Computed values

Formula & Symmetry & Theory & Result \\
\hline
gamma-Nb4N3 & I4/mmm & r2SCAN meta-GGA & mean Bader charge (Nb) 1.36 e; mean Bader charge (N) -1.81 e \\
Pt₂SrSi & P6₂22, #180 & r2SCAN meta-GGA & mean Bader charge (Sr) 1.43 e; mean Bader charge (Pt) -1.37 e; mean Bader charge (Si) 1.30 e \\
CuMn₅P₆O₂₄ & P1, #1 & r2SCAN+U & mean Bader charge (Cu) 1.42 e; mean Bader charge (Mn) 1.94 e; mean Bader charge (P) 3.89 e; mean Bader charge (O) -1.44 e \\
Zn₄Ag₃ & P6₃/m, #176 & r2SCAN meta-GGA & mean Bader charge (Ag) -0.25 e; mean Bader charge (Zn) 0.19 e \\
C₂₂H₃₂N₂O₅ & P1, #1 & r2SCAN+rVV10 & mean Bader charge (C) 0.31 e; mean Bader charge (H) 0.06 e; mean Bader charge (O) -1.22 e; mean Bader charge (N) -1.30 e \\
IrSrSb₂ & Cmcm, #63 & r2SCAN+rVV10 & mean Bader charge (Sr) 1.42 e; mean Bader charge (Ir) -1.21 e; mean Bader charge (Sb) -0.11 e \\
GaSr₂Br & P2₁/m, #11 & r2SCAN+rVV10 & mean Bader charge (Sr) 1.32 e; mean Bader charge (Ga) -1.70 e; mean Bader charge (Br) -0.93 e \\
La2Rh3Pt & R-3m & r2SCAN meta-GGA & mean Bader charge (La) 1.40 e; mean Bader charge (Rh) -0.62 e; mean Bader charge (Pt) -0.96 e \\
K₂NaCoC₆N₆ & P2₁/c, #14 & r2SCAN meta-GGA & mean Bader charge (K) 0.90 e; mean Bader charge (Na) 0.90 e; mean Bader charge (Co) 1.01 e; mean Bader charge (C) 0.86 e; mean Bader charge (N) -1.48 e \\
GaMgSr₂ & P4/mmm, #123 & r2SCAN meta-GGA & mean Bader charge (Sr) 1.21 e; mean Bader charge (Mg) -0.83 e; mean Bader charge (Ga) -1.58 e \\
AuIrBa₂Ge & P4/nmm, #129 & r2SCAN meta-GGA & mean Bader charge (Ba) 1.20 e; mean Bader charge (Ir) -0.83 e; mean Bader charge (Au) -1.42 e; mean Bader charge (Ge) -0.14 e \\
Ga₃Cr₂V₄N₃ & C2/c, #15 & r2SCAN meta-GGA & mean Bader charge (V) 1.25 e; mean Bader charge (Cr) 0.93 e; mean Bader charge (Ga) -0.59 e; mean Bader charge (N) -1.69 e \\
GaRh₆Ni & C2/m, #12 & r2SCAN meta-GGA & mean Bader charge (Ni) 0.26 e; mean Bader charge (Rh) -0.15 e; mean Bader charge (Ga) 0.66 e \\
Bi₄AuNi & C2/c, #15 & r2SCAN+rVV10 & mean Bader charge (Ni) -0.26 e; mean Bader charge (Au) -0.66 e; mean Bader charge (Bi) 0.23 e \\
Ni₂Co₃Fe₃ & Immm, #71 & r2SCAN meta-GGA & mean Bader charge (Fe) 0.31 e; mean Bader charge (Co) -0.17 e; mean Bader charge (Ni) -0.22 e \\
LiTlUSe3 & Cmcm & r2SCAN+rVV10 & mean Bader charge (Li) 0.87 e; mean Bader charge (Tl) 0.61 e; mean Bader charge (U) 1.97 e; mean Bader charge (Se) -1.15 e \\
Al₃IrCa₃Si₂ & P-62m, #189 & r2SCAN meta-GGA & mean Bader charge (Ca) 1.33 e; mean Bader charge (Ir) -3.71 e; mean Bader charge (Al) 1.34 e; mean Bader charge (Si) -2.14 e \\
AgPtPd₂Mg₄ & R-3m, #166 & r2SCAN meta-GGA & mean Bader charge (Mg) 1.59 e; mean Bader charge (Pd) -1.50 e; mean Bader charge (Pt) -2.19 e; mean Bader charge (Ag) -1.18 e \\
Pd₃Mg₂As₂ & C2/m, #12 & r2SCAN meta-GGA & mean Bader charge (Mg) 1.62 e; mean Bader charge (Pd) -0.66 e; mean Bader charge (As) -0.64 e \\
Ga₄PtRhY₂ & Amm2, #38 & r2SCAN meta-GGA & mean Bader charge (Y) 1.71 e; mean Bader charge (Rh) -1.31 e; mean Bader charge (Pt) -1.66 e; mean Bader charge (Ga) -0.11 e \\
HgRb₂Se & Fm-3m, #225 & r2SCAN+rVV10 & mean Bader charge (Rb) 0.76 e; mean Bader charge (Hg) -0.16 e; mean Bader charge (Se) -1.36 e \\
FeZr₂ & Pnma, #62 & r2SCAN meta-GGA & mean Bader charge (Zr) 0.97 e; mean Bader charge (Fe) -1.94 e \\
MnNiTe₃ & R-3, #148 & r2SCAN meta-GGA & mean Bader charge (Ni) 0.21 e; mean Bader charge (Mn) 0.88 e; mean Bader charge (Te) -0.36 e \\
Cs₂NaFeC₆N₆ & P2₁/c, #14 & r2SCAN meta-GGA & mean Bader charge (Cs) 0.91 e; mean Bader charge (Na) 0.90 e; mean Bader charge (Fe) 1.22 e; mean Bader charge (C) 0.80 e; mean Bader charge (N) -1.46 e \\